Crystal; Symmetry; Theory; Fermi-level limit for hole doping, measured upward from the top of the valence band [eV]; CBM energy minus n-type Fermi-level pinning energy [eV]
Al2CS; Pna2_1, no. 33; the study of doping limits (r2SCAN, against HSE06's band edges); 1.12; 0.36
Ca5Cu4AuN5; P4_2/m, no. 84; the study of doping limits (r2SCAN, against HSE06's band edges); -0.12; -0.08
Ga2GeSiTe2; R3m, no. 160; the study of doping limits (r2SCAN+rVV10, against HSE06's band edges); -0.82; 0.26
Li3CuGa4S8; P-4, no. 81; the study of doping limits (r2SCAN, against HSE06's band edges); 0.30; 1.11